silica (SiO2) (Pna2_1) by non-SCC DFTB (tight binding) => conventional cell volume 167.2 Å³, number of formula units Z 4, volume per atom 13.94 Å³
anatase-type zirconia (I4_1/amd) by PET-OMat-S (machine-learned potential) => conventional cell volume (12 atoms) 175.1 Å³
NiAs-type nickel bismuthide by PBE => conventional cell volume (4 atoms) 79.52 Å³, volume per atom 19.88 Å³
strontium hexafluorotitanate (SrTiF6) (Fm-3m) by PET-OMat-S (machine-learned potential) => conventional cell volume (32 atoms) 647.2 Å³
LiNb3O8 (P21/c) by r2SCAN+rVV10 => conventional cell volume 543.2 Å³, number of atoms in the cell 48
tantalum pentoxide (Ta2O5) (Pbam) by PBE => conventional cell volume (Z = 2) 251.3 Å³, volume per atom 17.95 Å³
Mg3Ru2PtSn3 (P-62m) by PBEsol => conventional cell volume 157.4 Å³, number of atoms in the cell 9
Ag2CuSnS4 (I-4) by vdW-DF3-opt2 => conventional cell volume 353.0 Å³, number of formula units Z 2
Pt8Ag (I4/mmm) by HSE12s => conventional cell volume (18 atoms) 274.1 Å³
CaMg5Cu2 (Immm) by HSEsol => conventional cell volume (Z = 2) 344.4 Å³, volume per atom 21.53 Å³
ordered Cs0.25Li0.75N3 (C2) by r2SCAN => conventional cell volume (32 atoms) 492.5 Å³, volume per atom 15.39 Å³
NiMoF6 (Fm-3m) by r2SCAN => conventional cell volume 489.0 Å³, number of atoms in the cell 32
InAg3O2 (R-3m) by r2SCAN+D3(BJ)-ATM => conventional cell volume (hexagonal axes) 335.3 Å³, number of formula units Z 3, volume per atom 18.63 Å³
manganese disilicide (MnSi2) (P6_222) by r2SCAN => conventional cell volume 103.2 Å³, number of formula units Z 3
ordered AlSb0.25As0.75 (P-43m) by r2SCAN+rVV10 => conventional cell volume (8 atoms) 194.1 Å³
BiSbSe3S (Cm) by r2SCAN+rVV10 => conventional cell volume 642.7 Å³, number of formula units Z 4